Simulation summary

r2SCAN gives V4Si2C (Pbam) a ρ$_{ph}$(300 K) along the best-conducting direction (r2SCAN, SOC-corrected where applicable) of 35.52 μΩ-cm.

r2SCAN gives Zr3BeB5 (R32) (spin-orbit: if heavy) a ρ$_{ph}$(300 K) along the best-conducting direction (r2SCAN, SOC-corrected where applicable) of 7.07 μΩ-cm, a resistivity anisotropy ρ$_{max}$/ρ$_{min}$ (r2SCAN, with any spin-orbit correction) of 1.16, a phonon contribution to the resistivity at 77 K from Ziman's formula with the r2SCAN functional and any spin-orbit coupling (SOC) correction of 0.40 μΩ-cm, a phonon-limited TCR at room temperature (r2SCAN, including any SOC correction) of 0.504 % per K, a Drude relaxation time at room temperature of 23.8 fs and a ħω_p (r²SCAN) of 5.27 eV.

r2SCAN predicts that Ti3GaC (Cmcm) (spin-orbit: if heavy) has a ρ$_{ph}$(300 K) along the best-conducting direction (r2SCAN, SOC-corrected where applicable) of 16.48 μΩ-cm, a resistivity anisotropy ρ$_{max}$/ρ$_{min}$ (r2SCAN, with any spin-orbit correction) of 4.13, a Ziman resistivity ρ$_e$-ph at T = 77 K of 2.90 μΩ-cm, a phonon-limited TCR at room temperature (r2SCAN, including any SOC correction) of 0.408 % per K, an electron Drude lifetime τ$_D$ at room temperature from r2SCAN, with spin–orbit correction if any of 11.3 fs and a Drude plasma frequency from r2SCAN, SOC-corrected where applicable of 3.81 eV.